Simulation summary

Formula; Symmetry; Method; Elastic constant C11 [GPa]; Elastic constant C12 [GPa]; Elastic constant C44 [GPa]
Fr2NaBiBr6; Fm-3m; r2SCAN+rVV10; 42.4; 9.1; 8.4